DFT results

r²SCAN gives Sc6Mg5Ag (space group #65) a mean atoms-in-molecules (AIM) basin volume for Sc of 16.9 Å^3, a mean atoms-in-molecules (AIM) basin volume for Mg of 25.2 Å^3 and a mean atoms-in-molecules (AIM) basin volume for Ag of 39.6 Å^3.